Calculated properties

1. ZrTiV4Mo6 [C2/m, #12]: PBEsol volume 14.8 Å³/atom
2. TaCoSi [Pnma]: PBEsol volume 12.9 Å³/atom
3. SnGe2SiO8 [P2/m, #10]: PBEsol volume 9.7 Å³/atom
4. SrHoIO6 [P-31c, #163]: r2SCAN volume 15.2 Å³/atom
5. Y4ScRh5 [P4/mmm]: r2SCAN volume 19.2 Å³/atom
6. VCrMnGe [F-43m]: r2SCAN volume 12.4 Å³/atom
7. FeGa2 [Fddd, #70]: r2SCAN volume 13.6 Å³/atom
8. RaMnAm2S5 [I4/mcm, #140]: r2SCAN volume 23.9 Å³/atom